Simulation summary

formula  symmetry  theory  result
AgZrCl6  C2/m  r2SCAN+rVV10  electron effective mass parallel to the layers 7.7 m₀; density-of-states mass of conduction electrons 11 m₀; effective density of states at the conduction band edge at room temperature 9e+20 cm⁻³; E(next same-spin CB) − E(lowest CB) 2.35 eV; effective mass of holes 4.1 m₀; in-plane mh* 5.8 m₀
TbSeI  Pmmn  r2SCAN+rVV10  electron effective mass parallel to the layers 0.71 m₀; density-of-states mass of conduction electrons 1.1 m₀; effective density of states at the conduction band edge at room temperature 3e+19 cm⁻³; splitting between the lowest and second-lowest conduction bands 0.00 eV; effective mass of holes 0.87 m₀; in-plane mh* 0.82 m₀
KVOBr4  C2  r2SCAN+rVV10  electron effective mass parallel to the layers 2.7 m₀; density-of-states mass of conduction electrons 5.2 m₀; effective density of states at the conduction band edge at room temperature 3e+20 cm⁻³; splitting between the lowest and second-lowest conduction bands 1.10 eV; effective mass of holes 2.8 m₀; in-plane mh* 2.2 m₀
NpTiCl6  C2/m  r2SCAN+U+rVV10  electron effective mass parallel to the layers 1.2 m₀; density-of-states mass of conduction electrons 1.5 m₀; effective density of states at the conduction band edge at room temperature 4.6e+19 cm⁻³; E(next same-spin CB) − E(lowest CB) 0.11 eV; spin splitting between the conduction band edges 0.84 eV; effective mass of holes 4.5 m₀
C4H8CaO10P2  P2/c  r2SCAN+rVV10  electron effective mass parallel to the layers 16 m₀; density-of-states mass of conduction electrons 11 m₀; effective density of states at the conduction band edge at room temperature 9.3e+20 cm⁻³; splitting between the lowest and second-lowest conduction bands 0.00 eV; effective mass of holes 32 m₀; hole density-of-states effective mass 23 m₀
Pb6LaO7Br  Cmcm  r2SCAN+rVV10  electron effective mass parallel to the layers 0.35 m₀; density-of-states mass of conduction electrons 0.37 m₀; effective density of states at the conduction band edge at room temperature 5.7e+18 cm⁻³; splitting between the lowest and second-lowest conduction bands 0.27 eV; effective mass of holes 1.5 m₀; in-plane mh* 1.0 m₀
C4H6O6Zn  P2_1/c  r2SCAN+rVV10  electron effective mass parallel to the layers 1.9 m₀; density-of-states mass of conduction electrons 7.6 m₀; effective density of states at the conduction band edge at room temperature 5.3e+20 cm⁻³; splitting between the lowest and second-lowest conduction bands 0.00 eV; effective mass of holes 4.8 m₀; in-plane mh* 3.3 m₀
NaVO2(IO3)2·H2O  P2_1  r2SCAN+rVV10  electron effective mass parallel to the layers 6.7 m₀; density-of-states mass of conduction electrons 9.7 m₀; effective density of states at the conduction band edge at room temperature 7.6e+20 cm⁻³; splitting between the lowest and second-lowest conduction bands 0.00 eV; effective mass of holes 11 m₀; in-plane mh* 10 m₀